First-principles data

We ran DFT (r2SCAN) on orthorhombic Hg3GeS2Se2 (Cmmm) and found that its cell volume is 351.1 Å³ and its number of formula units Z is 2. When rhombohedral WPb3O6 (R3) is calculated with DFT-PBE, the cell volume (hexagonal axes) is 505.8 Å³, the number of atoms in the cell is 30 and the volume per atom is 16.86 Å³. When triclinic AlMnSb2O6 (P-1) is calculated with r2SCAN+rVV10, the cell volume is 285.0 Å³ and the number of formula units Z is 2. When Li3BaCd2P3 (R3m) is calculated with r2SCAN+rVV10, the cell volume (hexagonal axes) is 546.2 Å³, the number of atoms in the cell is 27 and the volume per atom is 20.23 Å³. When triclinic PbSnMg2PAs3 (P1) is calculated with hybrid DFT (HSE06), the cell volume is 221.3 Å³ and the number of formula units Z is 1. When tetragonal InNbHf (I4mm) is calculated with hybrid DFT (HSE06), the cell volume is 122.4 Å³, the number of formula units Z is 2 and the volume per atom is 20.40 Å³. We ran DFT (r2SCAN) on MgHfGe3O9 (P-1) and found that its cell volume (Z = 2) is 282.0 Å³. When MgIn2Se4 (I-42m) is calculated with DFT-PBEsol, the cell volume (14 atoms) is 388.1 Å³. We ran DFT (r2SCAN) on rhombohedral Nb3HfO6 (R-3) and found that its cell volume (hexagonal axes, Z = 6) is 837.6 Å³. When hexagonal RhScGe (P-62m) is calculated with r2SCAN+rVV10, the cell volume (9 atoms) is 146.3 Å³ and the volume per atom is 16.25 Å³. We ran r2SCAN+rVV10 on trigonal Mo2Te3Se (P3m1) and found that its cell volume is 145.9 Å³ and its number of formula units Z is 1. When hexagonal Co3HfB2 (P6/mmm) is calculated with DFT (r2SCAN), the cell volume (Z = 1) is 60.12 Å³. When monoclinic SnGe2C2Si7 (Cm) is calculated with DFT-PBEsol, the cell volume is 416.5 Å³, the number of formula units Z is 2 and the volume per atom is 17.36 Å³. We ran DFT (r2SCAN) on LiCd2Ge (F-43m) and found that its cell volume is 311.4 Å³, its number of formula units Z is 4 and its volume per atom is 19.46 Å³. We ran MACE-MPA-0 (machine-learned potential) on SiO2 (Cmcm) and found that its cell volume is 651.0 Å³ and its number of atoms in the cell is 36. We ran DFT (r2SCAN) on tetragonal VTi2Ge (P4/mmm) and found that its cell volume is 62.00 Å³ and its number of formula units Z is 1.